Calculated properties

Calculations on MgO(100) [Fm-3m] on a NdPO4(011) [P2_1/c] substrate with r²SCAN+rVV10 with HSE06 band edges (remark: 4f levels left out) yield a band offset VBM(MgO) − VBM(NdPO4) of 1.29 eV and a band offset CBM(MgO) − CBM(NdPO4) of 0.47 eV. With r2SCAN meta-GGA, we obtain for Li4Al3Ge3O12I (#218) a frequency of the most intense IR-active phonon of 822 1/cm, an IR intensity of the most intense mode of 5529 km/mol, an infrared intensity sum of 12492 km/mol and a highest infrared-active longitudinal optical mode frequency of 907 1/cm. With r²SCAN+U+rVV10, we obtain for CsCoCl3 (P63/mmc) (at 300 K) a grain-interior phonon thermal conductivity parallel to a at 100 nm grain size of 0.73 W/(m·K), a b-axis lattice thermal conductivity of a single 100 nm grain of 0.73 W/(m·K) and a lattice thermal conductivity along the c axis within a single 100 nm grain of 2.7 W/(m·K). Calculations on Fr3BeH5 (#140) with r2SCAN meta-GGA yield a me* (DOS) of 1.8 m0, an effective density of states for electrons at room temperature of 6.1e+19 per cm³, an energy separation to the next conduction band of 0.01 eV, an effective mass of holes of 0.65 m0, a DOS effective mass m*_DOS (holes) of 0.64 m0 and a hole effective density of states (Nv) at room temperature of 1.3e+19 per cm³.